Computed values

triclinic In(SeO3)(OH) (space group P-1, no. 2), nickel dopant on an indium site, site 2i at 0.11 0.02 0.19, in the growth that favours it most / r2SCAN with HSE06 band edges (remark: further charges may be stable) / defect formation energy E^f for a mid-gap Fermi level 0.54 eV